DFT results

cobalt ludwigite (Co3O2(BO3)) / r²SCAN+U / cell volume V (36 atoms): 331.6 Å³ / volume per atom: 9.210 Å³
CuIn3As2Se2 (P-4m2, #115) / DFT-PBEsol / cell volume V (Z = 1): 209.4 Å³
KLaHf2O6 (Amm2, #38) / DFT-PBE / cell volume V: 277.7 Å³ / number of atoms in the cell: 20 / volume per atom: 13.88 Å³
TiSiO4 (Cmmm) / DFT-PBEsol / cell volume V: 109.2 Å³ / number of formula units Z: 2
Mn4Pt2CuAg (C222, #21) / DFT-PBEsol / cell volume V (16 atoms): 218.1 Å³
Ni6Hg2Cd2Zn3Al2 (I4/mmm, #139) / DFT-r2SCAN / cell volume V (Z = 2): 428.7 Å³
YBiIrSe5 (P2_1/m, #11) / r²SCAN+rVV10 / cell volume V (Z = 8): 1629 Å³
Ni4B3 (Pnma, #62) / rev-vdW-DF2 / cell volume V: 233.8 Å³ / number of formula units Z: 4
Ag3PO4 (P-43n) / r²SCAN+rVV10 / cell volume V: 214.2 Å³ / number of atoms in the cell: 16
VMo6 (C2/m, #12) / BEEF-vdW / cell volume V (Z = 2): 217.6 Å³ / volume per atom: 15.54 Å³
LaAl6 (Pm-3m, #221) / DFT-PBEsol / cell volume V (7 atoms): 218.7 Å³
InAlN2 (R-3m) / WC / cell volume V (hexagonal axes): 125.3 Å³ / number of formula units Z: 3